Calculated properties

Ra2BeF6 [P-3m1, no. 164] by r2SCAN => cell volume V 127.6 Å³, number of formula units Z 1
Sr2SnSiGe [Pm, no. 6] by PET-MAD-S 1.6 (machine-learned potential) => volume of the conventional unit cell (5 atoms) 138.6 Å³
ZrNTe [P4/nmm] by r²SCAN+rVV10 => conventional cell volume (6 atoms) 131.7 Å³, volume per atom 21.95 Å³
beta-molybdenum disilicide by PET-OMat-S (machine-learned potential) => volume of the unit cell (Z = 3) 121.8 Å³
MgPtP [P-6m2, no. 187] by optB88-vdW => volume of the unit cell 51.89 Å³, number of atoms in the cell 3, volume per atom 17.30 Å³
In5AlP6 [Cm, no. 8] by r2SCAN => conventional cell volume 594.1 Å³, number of formula units Z 2
ordered AlAs0.5Sb0.5 [P4/mmm, no. 123] by TPSS => unit-cell volume 84.52 Å³, number of atoms in the cell 4
B2NSb [P-6m2] by LDA => unit cell volume 58.76 Å³, number of atoms in the cell 4
Hg2Pb3SnS6 [P3m1] by PBEsol => conventional cell volume 281.4 Å³, number of atoms in the cell 12, volume per atom 23.45 Å³
monoclinic CoGe [C2/m] by r2SCAN => unit-cell volume (Z = 8) 207.4 Å³, volume per atom 12.97 Å³
strontium hexafluoroplumbate (SrPbF6) [R-3, no. 148] by PBEsol => volume of the conventional unit cell (hexagonal axes, Z = 3) 499.0 Å³
MgGeO3 [P4mm] by PET-OMAD-S+D3(BJ) (machine-learned potential) => unit cell volume 55.42 Å³, number of formula units Z 1